Computed values

CaAu2O4 [I41/a] was studied in r2SCAN meta-GGA, where its cell volume V equals 364.0 Å³ and its number of formula units Z equals 4.

Within AM05, monoclinic Si3GeO8 [C2, monoclinic] is found to have a cell volume V of 367.3 Å³ and a number of formula units Z of 2.

Within DFT-LDA, NbTe2 [Fmm2] is found to have a cell volume V of 300.6 Å³ and a number of formula units Z of 4.

KNaB12H12 [P1] was studied in r2SCAN meta-GGA, where its cell volume V equals 523.6 Å³, its number of formula units Z equals 2 and its volume per atom equals 10.07 Å³.

tetragonal lithium strontium silver oxide (LiSr2AgO4) [P4/mmm, tetragonal] was studied in r2SCAN meta-GGA, where its cell volume V equals 111.1 Å³, its number of formula units Z equals 1 and its volume per atom equals 13.89 Å³.

hexagonal lutetium tantalum boride (LuTa2B6) [P6/mmm, hexagonal] was studied in DFT (PBE), where its cell volume V (9 atoms) equals 87.48 Å³ and its volume per atom equals 9.720 Å³.

Zn3MoN4 [Pmn21] was studied in r2SCAN meta-GGA, where its cell volume V equals 194.3 Å³ and its number of formula units Z equals 2.

hexagonal mercury tungsten selenide (HgWSe2) [P63/mmc, hexagonal] was studied in r²SCAN+rVV10, where its cell volume V equals 180.2 Å³ and its number of atoms in the cell equals 8.

tetragonal Co5B2Si [I4/mcm, tetragonal] was studied in DFT (PBE), where its cell volume V equals 299.8 Å³ and its number of atoms in the cell equals 32.

tetragonal Ru2La2GeSi [P4mm, tetragonal] was studied in HSE12, where its cell volume V equals 131.1 Å³, its number of formula units Z equals 1 and its volume per atom equals 21.85 Å³.

triclinic Sc4Pd9Al24 intermetallic [P-1, triclinic] was studied in r2SCAN meta-GGA, where its cell volume V (37 atoms) equals 607.9 Å³.

Within OFR2, monoclinic Al6InSb3As4 [C2/m, monoclinic] is found to have a cell volume V of 584.4 Å³ and a number of formula units Z of 2.

Within RPBE, monoclinic indium gallium nitride (In2GaN3) [Cm, monoclinic] is found to have a cell volume V of 364.5 Å³ and a number of atoms in the cell of 24.

Within HSE06 hybrid DFT, tetragonal indium gallium antimonide (In5Ga2Sb7) [I-4m2, tetragonal] is found to have a cell volume V (28 atoms) of 931.1 Å³.

In2Ga5P5Sb2 [R3m] was studied in r2SCAN meta-GGA, where its cell volume V (hexagonal axes) equals 1015 Å³, its number of atoms in the cell equals 42 and its volume per atom equals 24.17 Å³.

4H-SnS2 was studied in DFT-LDA, where its cell volume V equals 130.5 Å³ and its number of formula units Z equals 2.

rhombohedral cesium lithium lead bromide (CsLiPb2Br6) [R3, rhombohedral] was studied in r²SCAN+rVV10, where its cell volume V (hexagonal axes) equals 1060 Å³ and its number of formula units Z equals 3.

Within DFT (PBE), LiNbO3-type MgTiO3 [R3c] is found to have a cell volume V (hexagonal axes, Z = 6) of 314.6 Å³.

Within r²SCAN+U, monoclinic SrFe2Se4O12 [P2/m, monoclinic] is found to have a cell volume V of 275.9 Å³ and a number of formula units Z of 1.

Within DFT (PBEsol), monoclinic Sc2O3 is found to have a cell volume V (Z = 6) of 327.1 Å³.

orthorhombic barium copper oxide (BaCu3O4) [Cmmm, orthorhombic] was studied in DFT-LDA, where its cell volume V equals 226.9 Å³ and its number of atoms in the cell equals 16.

Within DFT (PBEsol), cubic palladium nickel silicide (PdNiSi) [F-43m, cubic] is found to have a cell volume V (12 atoms) of 169.5 Å³.

Within HSEsol, iridarsenite (IrAs2) [P21/c, monoclinic] is found to have a cell volume V (Z = 4) of 204.2 Å³.

Within r2SCAN meta-GGA, Mg3Se2Te [Imm2] is found to have a cell volume V of 343.2 Å³, a number of formula units Z of 2 and a volume per atom of 28.60 Å³.